First-principles data

Task: estimate the r2SCAN+rVV10 result for monoclinic Rb3Ce2HfSe6 in C2/m.
Answer: PDOS(EF) of cerium 5d orbitals per eV per atom of Ce 0.58, PDOS(EF) of cerium 4f orbitals per eV per atom of Ce 1.16, PDOS(EF) of hafnium 5d orbitals per eV per atom of Hf 1.74 and PDOS(EF) of selenium 4p orbitals per eV per atom of Se 0.058

Task: estimate the r2SCAN+rVV10 result for orthorhombic LaInSnBi in Pmmm.
Answer: PDOS(EF) of lanthanum 5d orbitals per eV per atom of La 0.40, PDOS(EF) of lanthanum 4f orbitals per eV per atom of La 0.16, PDOS(EF) of indium 5s orbitals per eV per atom of In 0.086, PDOS(EF) of indium 5p orbitals per eV per atom of In 0.24, PDOS(EF) of tin 5s orbitals per eV per atom of Sn 0.049 and PDOS(EF) of tin 5p orbitals per eV per atom of Sn 0.47

Task: estimate the DFT (r2SCAN) result for orthorhombic HfZr2Rh5 in Pbam.
Answer: PDOS(EF) of hafnium 5d orbitals per eV per atom of Hf 0.24, PDOS(EF) of zirconium 4d orbitals per eV per atom of Zr 0.34 and PDOS(EF) of rhodium 4d orbitals per eV per atom of Rh 0.32

Q: What does DFT (r2SCAN) give for orthorhombic CrNiPt in Imm2?
A: The PDOS(EF) of chromium 3d orbitals per eV per atom of Cr is 0.89, the PDOS(EF) of nickel 3d orbitals per eV per atom of Ni is 1.11 and the PDOS(EF) of platinum 5d orbitals per eV per atom of Pt is 0.47.